compound; space group; theory; result
Y3NiPd2; P2_1/m; r²SCAN; "mean Bader charge (Y) 1.60 e; mean Bader charge (Ni) -1.41 e; mean Bader charge (Pd) -1.69 e"
Ti3Ta2Mn3; Immm; r²SCAN; "mean Bader charge (Ti) 1.05 e; mean Bader charge (Ta) -0.16 e; mean Bader charge (Mn) -0.94 e"
LaSnTe; P4/nmm; r2SCAN+rVV10; "mean Bader charge (La) 1.59 e; mean Bader charge (Sn) -0.46 e; mean Bader charge (Te) -1.13 e"
SrMgAuGa2; Imm2; r²SCAN; "mean Bader charge (Sr) 1.39 e; mean Bader charge (Mg) 1.49 e; mean Bader charge (Au) -1.63 e; mean Bader charge (Ga) -0.63 e"
FeCoNiIr; Pmmm; r²SCAN; "mean Bader charge (Fe) 0.63 e; mean Bader charge (Co) 0.26 e; mean Bader charge (Ni) -0.03 e; mean Bader charge (Ir) -0.86 e"
FeNiP; P-62m; r²SCAN; "mean Bader charge (Fe) 0.39 e; mean Bader charge (Ni) 0.24 e; mean Bader charge (P) -0.63 e"
Hf2Pd3In; Cmmm; r²SCAN; "mean Bader charge (Hf) 1.72 e; mean Bader charge (Pd) -1.23 e; mean Bader charge (In) 0.25 e"
SrRhPt; Imma; r²SCAN; "mean Bader charge (Sr) 1.33 e; mean Bader charge (Rh) -0.50 e; mean Bader charge (Pt) -0.83 e"
BaAgO2; P4/mmm; r²SCAN; "mean Bader charge (Ag) 0.79 e; mean Bader charge (Ba) 1.55 e; mean Bader charge (O) -1.17 e"
Hf2TaIr; P4/mmm; r²SCAN; "mean Bader charge (Hf) 1.29 e; mean Bader charge (Ta) -0.71 e; mean Bader charge (Ir) -1.87 e"
In7IrVO8; F-43m; r²SCAN; "mean Bader charge (In) 1.35 e; mean Bader charge (Ir) -1.39 e; mean Bader charge (V) 2.09 e; mean Bader charge (O) -1.27 e"
Hf2CuZn; Amm2; r²SCAN; "mean Bader charge (Hf) 1.20 e; mean Bader charge (Cu) -1.27 e; mean Bader charge (Zn) -1.14 e"
PbAt4O12; P-1; r²SCAN; "mean Bader charge (Pb) 2.24 e; mean Bader charge (At) 2.77 e; mean Bader charge (O) -1.11 e"
Mg(NO3)2; P-3m1; r2SCAN+rVV10; "mean Bader charge (Mg) 1.81 e; mean Bader charge (N) 0.97 e; mean Bader charge (O) -0.62 e"
RbK2NpO5; Immm; r²SCAN; "mean Bader charge (Rb) 0.87 e; mean Bader charge (K) 0.85 e; mean Bader charge (Np) 2.88 e; mean Bader charge (O) -1.09 e"
Mn3Sc3Se8; R-3m; r²SCAN; "mean Bader charge (Mn) 1.19 e; mean Bader charge (Sc) 1.82 e; mean Bader charge (Se) -1.13 e"